DFT results

rhombohedral Zr$_2$W$_2$C$_3$ (R-3m, rhombohedral) was studied in r2SCAN+rVV10, where its unit-cell volume (hexagonal axes, 21 atoms) equals 264.3 Å³.

weberite-type Ba$_2$U$_2$O$_7$ was studied in HSE, where its cell volume V equals 755.9 Å³ and its number of atoms in the cell equals 44.

hexagonal AgFeS$_2$ (P6$_3$/mmc, hexagonal) was studied in GGA-PBEsol, where its cell volume (Z = 2) equals 131.7 Å³ and its volume per atom equals 16.47 Å³.

Within PBE+D3(BJ), rhombohedral InGaSe$_2$ (R3m, rhombohedral) is found to have a volume of the unit cell (hexagonal axes) of 320.5 Å³ and a number of formula units Z of 3.

tetragonal CaRh$_4$P$_2$ (P4$_2$/mnm, tetragonal) was studied in r²SCAN, where its unit cell volume (Z = 2) equals 210.0 Å³.

NaCl-type ScAs was studied in r²SCAN, where its unit cell volume equals 164.1 Å³ and its number of atoms in the cell equals 8.

Within AM05, tetragonal BaAgAu$_2$Ga (I-4m2, tetragonal) is found to have a unit-cell volume of 231.4 Å³ and a number of formula units Z of 2.

Ba2HfOS3 (Cmcm) was studied in r²SCAN, where its unit cell volume (Z = 16) equals 2747 Å³.

Within r²SCAN, cubic LiCa$_2$RhH$_6$ (Fm-3m, cubic) is found to have a unit-cell volume (40 atoms) of 396.0 Å³ and a volume per atom of 9.900 Å³.

Ga5NAs4 (R3m) was studied in PET-OMat-S (machine-learned potential), where its volume of the conventional unit cell (hexagonal axes) equals 639.8 Å³ and its number of atoms in the cell equals 30.

Within PET-OMat-S (machine-learned potential), orthorhombic HfWSi (Fmmm, orthorhombic) is found to have a unit-cell volume (24 atoms) of 389.5 Å³.

Within r²SCAN, orthorhombic Mg$_2$ZnSe$_2$S (Cmc2$_1$, orthorhombic) is found to have a volume of the conventional unit cell (Z = 4) of 571.0 Å³.